{"formula": "tetragonal Ru6NiCu2Al5", "sg": "P4mm", "case": "Fe replacing Ru (FeRu) (site 3 of 6), with 16.7% iron", "xc": "LAK", "spin polarization P close to the Fermi level [%]": -30.01, "maximum local spin moment [μB]": 2.561}
{"formula": "tetragonal Sc5Fe4Ga", "sg": "P4/mmm", "xc": "vdW-DF2", "spin polarization P close to the Fermi level [%]": -49.15, "maximum local spin moment [μB]": 1.411}
{"formula": "La6GdSe8", "sg": "Fm-3m", "xc": "GGA-PBEsol", "spin polarization P close to the Fermi level [%]": -39.58, "isotropic shear modulus μ (Hill approximation) [GPa]": 34.30, "E_VRH [GPa]": 87.56, "elastic constant C11 [GPa]": 161.8, "elastic constant C12 [GPa]": 16.94, "elastic constant C44 [GPa]": 19.70}
{"formula": "BaCrF6", "sg": "R-3m", "case": "at 8 GPa", "xc": "r2SCAN+rVV10", "spin polarization P close to the Fermi level [%]": 100, "maximum local spin moment [μB]": 1.762}